Ba16SrV7I48 [P-1, No. 2], (100) face by r2SCAN+U+rVV10 -> surface energy 0.29 J/m²
Gd2SnI2 [R-3m, No. 166], (0001) face by r2SCAN+rVV10 -> surface energy 0.11 J/m²
ScZrZn2 [P4/mmm, No. 123], (110) face, t_film = 11.5 Å by r²SCAN -> surface energy 1.55 J/m²
Cu3MnGa2Se6 [Fdd2, No. 43], (010) face by r²SCAN -> surface energy 0.45 J/m²
Fe8Sn [R-3, No. 148], (0001) face by r²SCAN -> surface energy 2.22 J/m²
γ-Ti3O5 [C2/c, No. 15], (10-1) face by r²SCAN -> surface energy 1.11 J/m²
InSe [I41/a], (100) surface by r2SCAN+rVV10 (remark: perhaps lowered by a distortion) -> surface energy 0.23 J/m²
W3Mo [Pm-3n, No. 223], (110) face by r2SCAN+rVV10 -> surface energy 4.07 J/m²
GdFe2Ge2 [I4/mmm, No. 139], (001) face by r²SCAN -> surface energy 1.62 J/m²
Ca2Pt6As3 [P-62m], (31-40) surface by r²SCAN -> surface energy 1.01 J/m²
BaPd2Sn [Pnma, No. 62], (201) face by r²SCAN -> surface energy 0.78 J/m²
Nb3V [Fm-3m, No. 225], (110) face by r²SCAN -> surface energy 2.24 J/m²